Simulation summary

Calculations on PaCaTl2S4 [P2/m] with r2SCAN+rVV10 yield a Tl 6s projected DOS at the Fermi level (states/eV per Tl atom) of 0.002, a Tl 6p projected DOS at the Fermi level (states/eV per Tl atom) of 0.060, a Ca 3d projected DOS at the Fermi level (states/eV per Ca atom) of 0.091, a Pa 6d projected DOS at the Fermi level (states/eV per Pa atom) of 0.16, a Pa 5f projected DOS at the Fermi level (states/eV per Pa atom) of 1.30 and a S 3p projected DOS at the Fermi level (states/eV per S atom) of 0.025. In experiments on GdTlSe2 (R-3m), the thermal conductivity is 1.3 W/(m K) (lattice part). With r2SCAN+rVV10, we obtain for GdTlSe2 [R-3m] (at 300 K) a lattice thermal conductivity κ_L of 1.6 W m⁻¹ K⁻¹, an isotope-pure lattice thermal conductivity (LTC) of 1.6 W m⁻¹ K⁻¹, a κ_L at 100 nm grain size of 1.2 W m⁻¹ K⁻¹, a lattice contribution to the thermal diffusivity of 1.1 mm²/s, a volumetric heat capacity at constant volume of 1.39 MJ/(m³ K) and a specific-heat-weighted anharmonic phonon linewidth in percent of frequency of 2.3.